AgMgO₄V [#62]; DFT (r2SCAN); unit-cell volume (Z = 4) 335.2 Å³
cotunnite-type SnCl2 [Pnma]; vdW-DF-cx; unit-cell volume 304.6 Å³; number of atoms in the cell 12; volume per atom 25.38 Å³
Ir₂SnY [#139]; MACE-MPA-0 (machine-learned potential); unit-cell volume 147.7 Å³; number of atoms in the cell 8; volume per atom 18.46 Å³
AlHf₂Si₂ [#71]; HSE03; unit-cell volume 167.1 Å³; number of formula units Z 2
NiSn₈Zn [#21]; PET-MAD-S 1.6 (machine-learned potential); unit-cell volume (20 atoms) 483.0 Å³
HgTe₃Zn₂ [#24]; DFT (LDA); unit-cell volume 633.0 Å³; number of formula units Z 4; volume per atom 26.38 Å³
NiO₂Zn [#166]; r2SCAN+U; unit-cell volume (hexagonal axes) 113.4 Å³; number of atoms in the cell 12; volume per atom 9.450 Å³
gallium(III) antimonide [#166]; DFT (PBE); unit-cell volume (hexagonal axes) 368.8 Å³; number of atoms in the cell 12
In2AlGaP2As2 [P2]; hybrid DFT (HSE06); unit-cell volume 193.1 Å³; number of formula units Z 1
KSn2Br6 [C2/m]; r2SCAN+rVV10; unit-cell volume (Z = 2) 641.5 Å³
CrSb₂Ti₆ [#189]; DFT (r2SCAN); unit-cell volume 160.4 Å³; number of formula units Z 1; volume per atom 17.82 Å³
Ca2CuAl [Amm2]; DFT (r2SCAN); unit-cell volume 211.1 Å³; number of atoms in the cell 8; volume per atom 26.39 Å³
YRu2O5 [Pnma]; DFT (r2SCAN); unit-cell volume (Z = 4) 349.1 Å³
zircon-type neodymium chromate(V); r2SCAN+U; unit-cell volume (24 atoms) 344.2 Å³
K₄SSe [#166]; DFT (PBEsol); unit-cell volume (hexagonal axes) 626.3 Å³; number of formula units Z 3
CdSe₂Sn [#115]; vdW-DF-C09; unit-cell volume 261.6 Å³; number of formula units Z 2
chalcopyrite silver aluminum disulfide [#122]; HSE06+D3; unit-cell volume 328.3 Å³; number of formula units Z 4
Ti3MoAl2 [P-3m1]; PET-OMat-S (machine-learned potential); unit-cell volume (6 atoms) 96.67 Å³
Nb2VBi [P4/mmm]; r2SCAN+SOC; unit-cell volume (4 atoms) 74.46 Å³
O₄TiV [#65]; PET-OMat-S (machine-learned potential); unit-cell volume (12 atoms) 126.2 Å³
MoRu₃ [#25]; DFT (r2SCAN); unit-cell volume (4 atoms) 55.96 Å³; volume per atom 13.99 Å³
Ba₆OSSn₂ [#225]; r2SCAN+rVV10; unit-cell volume (40 atoms) 1464 Å³; volume per atom 36.61 Å³
K2CdSbH [P21/m]; hybrid DFT (HSE06); unit-cell volume (10 atoms) 293.6 Å³; volume per atom 29.36 Å³
Ba₂Pd₆SbSi [#166]; DFT (r2SCAN); unit-cell volume (hexagonal axes) 685.2 Å³; number of formula units Z 3